Calculated properties

Formula & Functional & Remark & Result \\
\hline
V(110)/Mo₂N(100) interface & r²SCAN+rVV10 & this method failed its lab check & reversible work per unit area to separate the interface into two free surfaces 4.90 J/m²; W_adh (upper limit 2 × metal surface energy) 4.90 J/m²; wetting angle 47 deg \\
SrHg(100) [Pm-3m] on Mo₃Si(100) [Pm-3n], lattice match 2 & r²SCAN+rVV10 & - & work per unit area to separate the interface into two free surfaces 2.29 J/m²; d_min (film–substrate) 2.63 Å; CPD -0.300 eV \\
LaB₆(111) [Pm-3m] on TaN(10-10) [P-62m] & r²SCAN+rVV10 & - & work per unit area to separate the interface into two free surfaces 3.45 J/m²; d_min (film–substrate) 1.59 Å \\
Ga(010)/ZnTiO₃(10−14) interface & r²SCAN+rVV10 & this method failed a lab check: a work of adhesion's change between two substrates & reversible work per unit area to separate the interface into two free surfaces 0.85 J/m²; W_adh (upper limit 2 × metal surface energy) 0.85 J/m²; wetting angle 111 deg \\
MgF₂(100) [P4₂/mnm] on C(110) [Fd-3m] & r²SCAN+rVV10 & - & work per unit area to separate the interface into two free surfaces 0.234 J/m² \\
HoAuSn(100) [F-43m] on SrZnO₂(101) [Pnma] & r²SCAN+rVV10 & - & work per unit area to separate the interface into two free surfaces 1.26 J/m²; d_min (film–substrate) 2.16 Å; interfacial dipole energy 1.79 eV \\
Cu₂HgSiTe₄(001) [I-42m] on NaYS₂(10-14) [R-3m] & r²SCAN+rVV10 & - & work per unit area to separate the interface into two free surfaces 0.48 J/m²; d_min (film–substrate) 2.23 Å; interfacial dipole energy 0.65 eV \\
bilayer of SnO & r²SCAN+rVV10 & - & energy per unit area required to separate the layers 0.475 J/m²; tangential interface stiffness (Kt) 71.6 GPa/nm; van der Waals gap (nucleus to nucleus) 2.49 Å \\
CuSe₂(101) [Pnnm] on YCuS₂(100) [Pnma] & r²SCAN+rVV10 & this method failed a lab check: work of separation & work per unit area to separate the interface into two free surfaces 0.360 J/m² \\
Hf(0001)/NbB(111) interface & r²SCAN+rVV10 & - & reversible work per unit area to separate the interface into two free surfaces 4.63 J/m²; W_adh (upper limit 2 × metal surface energy) 4.33 J/m²; wetting angle 0 deg; film–substrate separation 1.90 Å \\
Pt(111)/La₂SiO₅(100) interface & r²SCAN+rVV10 & this method failed a lab check: a work of adhesion's change between two substrates & reversible work per unit area to separate the interface into two free surfaces 1.23 J/m²; W_adh (upper limit 2 × metal surface energy) 1.23 J/m²; wetting angle 114 deg \\
Hf(10-10) [P6₃/mmc] on AlGaN₂(010) [Pmc2₁] [wurtzite (10-10)] & r²SCAN+rVV10 & this method failed a lab check: work of separation & work per unit area to separate the interface into two free surfaces 4.30 J/m² \\
BaTiO₃(11-20) [R3m] on ZnCN₂(110) [I-42d] & r²SCAN+rVV10 & - & work per unit area to separate the interface into two free surfaces 0.97 J/m²; d_min (film–substrate) 1.97 Å \\
Fm-3m TiN(100) on F-43m DyNiSb(100) & r²SCAN+rVV10 & this method failed a lab check: work of separation & work per unit area to separate the interface into two free surfaces 1.51 J/m² \\
Pt₃Te₄(0001) [R-3m] on Ti₂O(0001) [P-3m1] & r²SCAN+rVV10 & - & work per unit area to separate the interface into two free surfaces 2.49 J/m²; d_min (film–substrate) 2.56 Å; CPD 0.0115 eV \\
GdTaO₄(001) [P2/c] on AlGa₃N₄(010) [Cm] [wurtzite (11-20)] & r²SCAN+rVV10 & - & work per unit area to separate the interface into two free surfaces 2.65 J/m²; d_min (film–substrate) 1.78 Å; interfacial dipole energy 0.572 eV \\